With DFT-r2SCAN, we obtain for Y2RuIr3Si4 [#115] a mean Bader charge (Y) of 1.82 e, a mean Bader charge (Ru) of -0.95 e, a mean Bader charge (Ir) of -2.27 e and a mean Bader charge (Si) of 1.03 e.
Calculations on cubic Si (100) on top of tetragonal SnO (001) with r²SCAN+rVV10 with HSE06 band edges yield a valence offset (film less substrate) of -0.30 eV and a conduction offset (film less substrate) of 0.57 eV.
When AgAlS2 (I-42d) is measured, the band gap is 3.13 eV (chalcopyrite). Calculations on chalcopyrite silver thioaluminate [#122] with DFT-HSE06 yield a computed least direct gap of 3.16 eV and a computed band gap with spin-orbit coupling of 3.15 eV.
With DFT-r2SCAN, we obtain for Cu3Au-type HfRh3 a field gradient Vzz (Hf) of 0.00 ×10²¹ V/m², a field gradient Vzz (Rh) of -3.83 ×10²¹ V/m² and a field gradient's asymmetry (Rh) of 0.00.
Calculations on Na3LaU2S6 [C2/m] with DFT-r2SCAN yield a computed least direct gap of 0.14 eV and a computed band gap with spin-orbit coupling of 0.00 eV.
With r²SCAN+rVV10, we obtain for RbTlAu2Se2 [#38] an energy above hull of 22 meV/atom, a cohesive energy of 3.23 eV/atom, a density of 7.84 g/cm³ and a formation energy with spin-orbit coupling of -0.494 eV/atom.
With DFT-r2SCAN, we obtain for KTeOF3 [#86] an elastic constant (C11) of 47.7 GPa, an elastic constant (C12) of 14.5 GPa, an elastic constant (C13) of 12.9 GPa, an elastic constant (C33) of 52.1 GPa, an elastic constant (C44) of 9.3 GPa and an elastic constant (C66) of 12.5 GPa.
With DFT-HSE06, we obtain for In2AlP3(1 0 0) surface [#119] (terminated by In2AlP3 over In2AlP3, from the bulk band edges) a surface electron affinity of 3.64 eV.